Calculated properties

Crystal  Symmetry  Method  400–700 nm absorption cross section per volume of a sphere in water in the small-particle limit [μm²/μm³]  700–1350 nm absorption cross section per volume of a sphere in water in the small-particle limit [μm²/μm³]
LaIrIn  C2/m  DFT-r2SCAN  16  6.1
HfZr2C2  Immm  DFT-r2SCAN  16  7.3
La2Ag3AuSn4  P-4m2  DFT-r2SCAN  16  5.9
BaAu2SnSi  P4/nmm  DFT-r2SCAN  19  8.0
SrCaZn  P4/nmm  DFT-r2SCAN  54  6.5
BaAu4Bi2  I4/mmm  r2SCAN+rVV10  18  5.6
Pd5Cu5Au2  C2/m  DFT-r2SCAN  20  4.7
CrNi6Rh  P-6m2  DFT-r2SCAN  14  3.2
Ca3Pt3Ga8  C2/m  DFT-r2SCAN  16  4.2
YRh3P2  C2/m  DFT-r2SCAN  14  4.5
Zr5Ru4Rh  P4/mmm  DFT-r2SCAN  11  5.2
NpSi  Pnma  DFT-r2SCAN  12  5.5
RuRh2Pt2  Immm  DFT-r2SCAN  7.0  1.4
NiTeS  P3m1  r2SCAN+rVV10  18  4.1
MgRh2Bi  I4/mmm  DFT-r2SCAN  16  4.8
Y3Zn2Al4  C2/m  DFT-r2SCAN  15  6.8
Ti4Ta2Ge5  Ibam  DFT-r2SCAN  13  4.9
MgTiPdZn  F-43m  DFT-r2SCAN  19  5.5
Mg2HfTi  R3m  DFT-r2SCAN  13  2.9
YZnSn2  P4/mmm  DFT-r2SCAN  13  3.3
Ca2Cu4GeSi  P-3m1  DFT-r2SCAN  26  5.5
LaPd2P2  P4/nmm  DFT-r2SCAN  17  8.2
Pd6AuSn2  C2/m  DFT-r2SCAN  27  4.9
CrB-type SrSi  Cmcm  DFT-r2SCAN  10  6.8
ScNb5  Cmmm  DFT-r2SCAN  16  2.9
CeSmN2  R-3m  DFT-r2SCAN  14  13
Au4Sb  I4/m  DFT-r2SCAN  15  2.9
Y4GeSe3  I4/mmm  DFT-r2SCAN  17  19
TiRh4Zn2Ge  P4/mmm  DFT-r2SCAN  8.9  4.4
SrNiIr2Ga4  R-3m  DFT-r2SCAN  21  5.1
Sc2ZrRu  Imm2  DFT-r2SCAN  14  5.4
BaMg2Ga6  Immm  DFT-r2SCAN  11  4.1